First-principles data

At the WC level, tetragonal TiGaCu₂S₄ [#82] (remark: another spin order may be lower) shows a net moment of 1.00 μB/formula unit.
At the r2SCAN level, cubic TaLuSr₂O₆ [#225] shows a magnetic moment of 0.00 μB per formula unit.
At the r2SCAN+rVV10 level, monoclinic Rh₂Si₂Se [#4] shows a net magnetic moment of 0.00 μB/formula unit.
According to r2SCAN+U, Bi2Mn2O7 [Fd-3m] has a magnetic moment of 0.00 μB/formula unit.
At the r2SCAN level, Cs2Nb3Tc3S6 [Pm] shows a magnetic moment of 0.00 μB per formula unit.
At the r2SCAN level, LuNi2Si2 [I4/mmm] shows a total spin moment per formula unit of 0.00 μB.
At the PBEsol level, tetragonal AlAg₂Ti₃ [#123] shows a net magnetic moment of 0.16 μB per formula unit.
According to r2SCAN, rhombohedral ZnPr₂GeO₆ [#148] (remark: 4f moments left out) has a magnetic moment of 0.00 μB per formula unit.
At the r2SCAN+U level, monoclinic V₂Cu₅O₁₀ [#14] shows a net moment per formula unit of 0.00 μB.
At the r2SCAN level, LaScO2S [Amm2] shows a total spin moment of 0.00 μB/formula unit.
At the LDA level, orthorhombic Al₆PtCo₅ [#65] shows a magnetic moment per formula unit of 0.97 μB.
At the r2SCAN+U level, rhombohedral TaNi₁₆Mg₁₅Cu₃Li₃O₃₈ [#146] shows a total magnetic moment per formula unit of 1.00 μB.
At the r2SCAN level, tetragonal Ta₂PrCsO₇ [#123] (remark: 4f moments left out) shows a magnetic moment of 0.00 μB/formula unit.
At the r2SCAN level, rhombohedral VAlO₃ [#148] (remark: the magnetic order is undecided) shows a total spin moment per formula unit of 0.00 μB.
According to r2SCAN, monoclinic HgCaRb₂F₆ [#11] has a magnetic moment of 0.00 μB per formula unit.
According to r2SCAN, monoclinic Ca₃₆N₁₁HTe₁₈ [#5] has a net magnetic moment of 0.00 μB per formula unit.
According to r2SCAN, monoclinic Ge₃WN₄ [#15] has a net magnetic moment of 0.00 μB per formula unit.
According to r2SCAN+rVV10, monoclinic Gd₃Te₂Se₂ [#12] has a net moment of 0.00 μB/formula unit.
At the r2SCAN level, cubic NiAsSe [#198] shows a magnetic moment of 0.00 μB/formula unit.
According to r2SCAN+D4, triclinic Hg₂OCl₂ [#2] has a net magnetic moment of 0.00 μB per formula unit.
At the r2SCAN+rVV10 level, rhombohedral GaIn₂S [#166] shows a magnetic moment of 0.00 μB/formula unit.
At the r2SCAN level, rhombohedral Al₄HgAs₄S [#160] shows a net magnetic moment of 0.00 μB per formula unit.
At the v2-sregTM level, orthorhombic FeMnYGe₂ [#22] (remark: another spin order may be lower) shows a magnetic moment of 3.38 μB per formula unit.
At the LDA (VWN) level, tetragonal CoMo₃ [#123] (remark: another spin order may be lower) shows a net magnetic moment of 1.62 μB/formula unit.